Pb2(CO3)Br2 [P4/mbm] by DFT-r2SCAN → bulk over shear modulus 2.92, longitudinal sound speed 3.03 km/s, transverse sound speed 1.47 km/s, mean sound speed 1.65 km/s, Debye temperature 181 K, minimum lattice thermal conductivity 0.45 W/(m K)
cubic BaSrAuP [F-43m] by PET-MAD-S 1.6 (machine-learned potential) → shear modulus (Hill average) 23.60 GPa, Young's modulus (Hill average) 60.19 GPa, elastic constant C11 97.06 GPa, elastic constant C12 18.36 GPa, elastic constant C44 16.55 GPa, Poisson's ratio (Hill average) 0.275
hexagonal V2GaGe [P63/mmc] by DFT-PBEsol → lowest optical phonon at the zone centre (negative if imaginary) 106.1 cm⁻¹
orthorhombic Ca3InSb3 [Pnma] by r2SCAN+rVV10 → electron density of states mass 0.34 m_e, effective density of conduction states at 300 K 5.1e+18 per cm³, distance to the next conduction band 0.00 eV, hole mass 0.32 m_e, hole density of states mass 0.38 m_e, effective density of valence states at 300 K 6e+18 per cm³
orthorhombic YPt5Sn2 [Immm] by DFT-r2SCAN → volume 19.1 Å³/atom
rhombohedral Ba2CuO2Br [R-3m] by r2SCAN+rVV10 → shear modulus 15 GPa, Young's modulus 41 GPa
Ba3Hf2O7 [I4/mmm] by DFT-r2SCAN → theoretical least direct gap slope with log volume -0.47 eV, hydrostatic bulk modulus 134 GPa
Ir2TiSn [I4/mmm] by DFT-r2SCAN → colour CIELAB (L*) 77, colour CIELAB (a*) 1, colour CIELAB (b*) -3, colour CIELAB (C*) 3
HfS2(0001) (P-3m1) grown on Y3TaO7(110) (C2221) by r2SCAN+rVV10 with HSE06 band edges → valence offset (film less substrate) 1.53 eV, conduction offset (film less substrate) -1.69 eV
tetragonal Ni7AlSb2As2 [I4/mmm] by DFT-r2SCAN → states at the Fermi level 0.32 per eV per atom
tetragonal V2Zn3 [I4/mmm] by DFT-r2SCAN (remark: The state that began with all its spins parallel has moments of quite other sizes, and lies 166 meV per spin above this order in r2SCAN, which is far less than in the model. So its spins don't follow the model, and none of these values can be relied on) → Neel temperature 992 K, mean field temperature 1550 K, Curie Weiss temperature -1400 K, magnon bandwidth 549 meV, fastest magnon speed 160 km/s, slowest magnon speed 120 km/s
cubic Ba2PtInO6 [Fm-3m] by DFT-r2SCAN → electrons per atom (filled shells, Ba 5p) 5.9, band centre from the Fermi level (filled shells, Ba 5p) -10.91 eV, electrons per atom (filled shells, Pt 5d) 7.3, band centre from the Fermi level (filled shells, Pt 5d) -4.44 eV, electrons per atom (filled shells, In 5s) 0.4, band centre from the Fermi level (filled shells, In 5s) -6.68 eV
wurtzite ZnS [P63mc], +2.25% shear strain between [1-100] and [0001] by DFT-PBEsol → lowest optical phonon at the zone centre (negative if imaginary) 68.75 cm⁻¹
Ir4Zn3Ga [I4/mmm] by DFT-r2SCAN → states at the Fermi level per eV per atom of its element (Ir 5d) 0.52, states at the Fermi level per eV per atom of its element (Zn 3d) 0.028, states at the Fermi level per eV per atom of its element (Ga 4s) 0.035, states at the Fermi level per eV per atom of its element (Ga 4p) 0.17
orthorhombic CrOF [Pmmn] by r2SCAN+U+rVV10 → exfoliation energy 26.7 meV/Å², exfoliation energy without the dispersion term 8.8 meV/Å²
nowackiite (Cu6Zn3As4S12), (10-11) surface, terminated by AsS over As, from the bulk band edges by DFT-HSE06 → surface ionization energy 6.17 eV
Sc3MgAg [Cmcm] by DFT-r2SCAN → plasma frequency 2.77 eV, rms Fermi velocity 3.01 ×10⁵ m/s, resistivity times mean free path 21.0 ×10⁻¹⁶ Ω m², lowest plasma frequency 2.31 eV, highest plasma frequency 3.12 eV, resistivity times mean free path along best axis 17.2 ×10⁻¹⁶ Ω m²
Zr4MnZn3 [P4/mmm] by DFT-r2SCAN → unscreened plasma energy of free electrons 2.85 eV, least unscreened plasma energy over polarisations 1.74 eV, lowest plasmon 15.37 eV, sunlight absorbed by an opaque piece 45 %, daylight through a 10 nm film 23 %, width of hyperbolic range 0.00 eV
rhombohedral Ag3NSeO3 [R3c], S_N by r2SCAN with HSE06 band edges → zero phonon line (hole capture at charge 0) 0.95 eV, relaxation energy (hole capture at charge 0) 0.64 eV, mean phonon energy (hole capture at charge 0) 22 meV, lower bound on the Huang Rhys factor (hole capture at charge 0) 28.7, classical barrier to nonradiative capture (hole capture at charge 0) 0.04 eV
monoclinic Na2CuBr4 [C2/m] by r2SCAN+U+rVV10 → mean Bader basin volume (Na) 9.3 Å³, mean Bader basin volume (Cu) 12.8 Å³, mean Bader basin volume (Br) 38.6 Å³
monoclinic Cs3MoSe3 [C2/m] by DFT-HSE06 → theoretical band gap 1.65 eV
V3C [Pnma], (100) surface, 8.2 Å film by SOGGA → density of states within about 0.2 eV of the Fermi level 0.940 states/eV per atom
hexagonal LaPdZn3 [P63/mmc] by DFT-r2SCAN → quadrupole coupling size (Pd) 55.3 MHz, highest NQR line (Pd) 16.6 MHz, field gradient Vzz (Zn) -4.82 ×10²¹ V/m², field gradient's asymmetry (Zn) 0.27, quadrupole coupling size (Zn) 14.2 MHz, highest NQR line (Zn) 4.20 MHz
tetragonal HfTiTaNb [P4mm] by DFT-r2SCAN → volume 19.0 Å³/atom
TiCo6Al6 [Immm], +2% biaxial strain in the (001) plane by SevenNet-l3i5 (machine-learned potential) → volume 13.1 Å³/atom
tetragonal Fe3Co [P4/mmm], (201) surface by DFT-r2SCAN → work function 3.95 eV
POFCl2 [P21/c], at 6 GPa by DD-RSH-CAM → theoretical band gap 9.51 eV
rhombohedral Ga2Al2AsSb3 [R3m] by HSE03 → theoretical band gap 0.00 eV
orthorhombic TiNbCr [Imma] by DFT-r2SCAN → net moment 0.00 μB/atom
tetragonal Sc5Co4Ni [P4/mmm] by DFT-r2SCAN → lowest optical phonon at the zone centre (negative if imaginary) 66.06 cm⁻¹
monoclinic C8H20AuF6N4P [C2/m] by HSE06+D3 (remark: doubtful) → hole mass (harmonic mean over directions) 4.004 m_e
P21/c Ag2SiS3(001) on P63/mmc InGaO3(10-12) by r2SCAN+rVV10 → work of separation 0.457 J/m², shortest distance across 2.17 Å, interface dipole -0.250 eV